Simulation summary

Compound & Symmetry & System & Theory & Remark & Result \\
\hline
indium monosulfide (InS) & Pnnm & +1% (100) biaxial strain & optB88-vdW & - & ΔE vs. the undeformed cell 1.071 meV atom⁻¹; mean in-plane stress σ$_∥$ (positive = tensile) 0.635 GPa \\
Al1 Ga2 In1 P4 & P$\bar{4}$2m & +1% biaxial strain parallel to (001), zero out-of-plane strain & PET-OMAD-S+D3(BJ) (machine-learned potential) & - & ΔE vs. the undeformed cell 2.255 meV atom⁻¹; mean in-plane stress σ$_∥$ (positive = tensile) 1.692 GPa \\
Pb5 Se7 Sn1 Zn1 & R3m & +2% strain along the [0001] axis, no transverse cell relaxation & GFN1-xTB (tight binding) & doubtful: the cells may differ in a second way, such as a distortion that only some of them made, so their differences needn't come from the stated change & ΔE vs. the undeformed cell 10.76 meV atom⁻¹; σ (uniaxial, tension positive) 1.959 GPa \\
SrMg6Al2 & P4/mmm & -0.75% biaxial strain in the (001) plane & PET-OMAD-S (machine-learned potential) & - & ΔE vs. the undeformed cell 0.283 meV atom⁻¹; mean in-plane stress σ$_∥$ (positive = tensile) -0.264 GPa \\
H2 I1 La1 & R$\bar{3}$m & +4.5% shear deformation between [11$\bar{2}$0] and [1$\bar{1}$00] & LDA & - & ΔE vs. the undeformed cell 4.562 meV atom⁻¹; shear stress σ$_s$ 1.673 GPa \\
Hf4 Mo1 Pb2 W1 & P4/mmm & +1% (100) biaxial strain & MACE-MPA-0 (machine-learned potential) & - & ΔE vs. the undeformed cell 1.757 meV atom⁻¹; mean in-plane stress σ$_∥$ (positive = tensile) 1.325 GPa \\
As2 Ga2 S3 Te3 & R3m & +1% biaxial strain parallel to (0001), zero out-of-plane strain & rev-vdW-DF2 & - & ΔE vs. the undeformed cell 1.648 meV atom⁻¹; mean in-plane stress σ$_∥$ (positive = tensile) 1.174 GPa \\
Al1 As2 Ga4 Sb3 & Imm2 & +1% (100) biaxial strain & PBEsol & - & ΔE vs. the undeformed cell 1.801 meV atom⁻¹; mean in-plane stress σ$_∥$ (positive = tensile) 1.183 GPa \\